DFT results

Task: estimate the r2SCAN meta-GGA result for Sr2RhCu3As4 [P-4m2].
Answer: partial DOS of Sr 4d states at EF per eV and Sr atom 0.26, partial DOS of Rh 4d states at EF per eV and Rh atom 0.92, partial DOS of Cu 3d states at EF per eV and Cu atom 0.13, partial DOS of As 4s states at EF per eV and As atom 0.036 and partial DOS of As 4p states at EF per eV and As atom 0.35

Q: What does r2SCAN meta-GGA give for a self-localized hole in CuScS2 [P3m1] (remark: no self-trapped carrier was found)?
A: The E_trap is 0.00 eV.

Task: estimate the HSE06 hybrid DFT result for AgAlI4 [I-4].
Answer: theoretical energy gap 4.11 eV

Task: estimate the r2SCAN meta-GGA result for MgV6Ge6 [P6/mmm].
Answer: real relative permittivity (n² − k²) at 633 nm 5.8 and imaginary permittivity ε″ at 633 nm 18

Task: estimate the r2SCAN+U result for the (0 1 1) surface plane of AgCoPO4 [P-1] (terminated by 2 O over AgCoP).
Answer: surface formation energy 0.61 J m⁻²

Task: estimate the r2SCAN meta-GGA result for the (1 1 0) surface plane of beta-CaB4O7 (terminated by BO over 2 O, from the bulk band edges).
Answer: surface ionization potential (IP) 7.24 eV

Q: What does r2SCAN+U give for Sr2FePtO6 [P2_1/c] (at a temperature of 600 K)?
A: The lattice thermal conductivity is 1.5 W/m-K, the isotopically pure κph is 1.5 W/m-K, the κL at 100 nm grain size is 1.4 W/m-K, the lattice thermal diffusivity αL is 0.48 mm²/s, the volumetric specific heat at constant volume is 3.21 MJ/(m³ K) and the heat-capacity-weighted relative anharmonic linewidth (% of phonon frequency) is 7.7.

Task: estimate the r2SCAN+U result for CaFeInO4 [Cmcm].
Answer: EFG Vzz (Ca) 0.94 ×10²¹ V/m², EFG asymmetry (Ca) 0.26, unsigned quadrupole coupling constant (QCC) of Ca 0.931 MHz, Ca NQR frequency ν_NQR (highest line) 0.198 MHz, EFG Vzz (Fe) 4.75 ×10²¹ V/m² and EFG asymmetry (Fe) 0.48

Task: estimate the r2SCAN+rVV10 result for YSb3S6 [P2_1/m].
Answer: V/N 24.4 Å^3/atom

Task: estimate the r2SCAN meta-GGA result for Ge2Si [P-3m1].
Answer: density 4.39 g cm⁻³, energy relative to competing phases 12 meV/atom and E_coh 4.13 eV atom⁻¹

Q: What does r2SCAN+rVV10 with HSE06 band edges give for Fd-3m La2Zr2O7(110) on Pm-3m Sr3BiN(110)?
A: The VBO (La2Zr2O7 relative to Sr3BiN) is -4.11 eV and the CBO (La2Zr2O7 relative to Sr3BiN) is 0.71 eV.

Task: estimate the r2SCAN meta-GGA result for MnNiGe [F-43m].
Answer: modulus of elasticity in shear 49 GPa and Young's modulus of elasticity 130 GPa

Task: estimate the r2SCAN+rVV10 result for amorphous Hf44Zr40Y16 oxide (remark: a learned potential made the glass; this method failed its lab check; its conductivities tend to be low).
Answer: Allen-Feldman thermal conductivity at room temperature 0.907 W/m-K and α(300 K) 0.359 mm²/s

Q: What does r2SCAN meta-GGA give for the (101) surface of Bi2TiO5 [Pnma] (ending in half a plane of O over O, Ti, half a plane of O and Bi, from the bulk band edges)?
A: The surface EA is 3.66 eV.

Task: estimate the r2SCAN meta-GGA result for the (111) surface of Ru2NbIn [Fm-3m] (ending in half a plane of In over Ru).
Answer: displacement of surface indium atoms away from the middle of the slab 0.06 Å

Q: What does r2SCAN meta-GGA give for KPu2F6 [I4/mmm]?
A: The NN Pu–F separation is 2.39 Å and the NN K–F separation is 2.68 Å.

Task: estimate the r2SCAN meta-GGA result for NdCu3Ru4O12 [Im-3].
Answer: average spin moment per Cu atom including induced moments 0.72 Bohr magnetons and average spin moment per Ru atom including induced moments 1.75 Bohr magnetons

Q: What does r2SCAN meta-GGA give for bytízite (Cu3SbSe3)?
A: The C11 is 96.0 GPa, the C12 is 48.1 GPa, the C13 is 39.9 GPa, the C22 is 99.3 GPa, the C23 is 46.5 GPa and the C33 is 69.2 GPa.

Q: What does r2SCAN + SOC give for free holes in Pt2SeS [P-4m2] (remark: The undoped crystal's own electrons and holes change the coefficient by 10 μV/K or more up to 10¹⁹ per cm³ at 600 K and up to 10²⁰ at 900 K, and the second set's often at heavier doping and lower temperature too. Those values hang on the gap, and on giving electrons and holes the same relaxation time. r2SCAN usually makes a gap too narrow. HSE06 gives these bands a gap of 1.38 eV)?
A: The Seebeck coefficient (1e+18 cm⁻³ doping, 600 K) is 224 μV/K, the Seebeck coefficient (1e+19 cm⁻³ doping, 600 K) is 495 μV/K, the Seebeck coefficient (1e+20 cm⁻³ doping, 600 K) is 330 μV/K and the Seebeck coefficient (1e+21 cm⁻³ doping, 600 K) is 168 μV/K.

Task: estimate the r2SCAN meta-GGA result for MgZr2Ir3 [P4/mmm].
Answer: DOS at EF with SOC 0.52 per eV per atom and binding energy per atom relative to free atoms (SOC included) 6.12 eV atom⁻¹

Task: estimate the r2SCAN+U result for Ag3Ni(PO4)2 [C2/m].
Answer: bulk resistivity times mean free path along the axis where the product is largest 84.7 ×10⁻¹⁶ Ω m² and transport spin polarisation 92 %

Q: What does DFT (PBEsol) give for NiPd3In2 [P-3m1] (on the lattice of NiCu3In2)?
A: The DOS near EF (about ±0.2 eV) is 0.368 states/eV per atom.

Q: What does HSE06 + SOC give for RbInTe2 [I4/mcm]?
A: The 900 K conductivity-to-relaxation-time ratio (undoped) is 0.00029 ×10¹⁸ per Ω m s.

Task: estimate the r2SCAN+U+rVV10 shifted to the HSE06 gap result for MnThI6 [P-31m].
Answer: optical absorption edge at 1 μm⁻¹ (direct transitions only) 3.29 eV, theoretical absorption onset relative to the band gap 0.34 eV, optical absorption edge at 10 μm⁻¹ (direct transitions only) 3.80 eV, direct-transition absorption coefficient α(589 nm) 0.00 per μm and ideal solar cell efficiency η (thickness L = 0.5 μm, direct absorption) 2.0 %